First-principles data

## Lu3Fe4Sn4 (Immm)
DFT (PBE) results
remark: another spin order may be lower
net moment per formula unit: 8.78 μB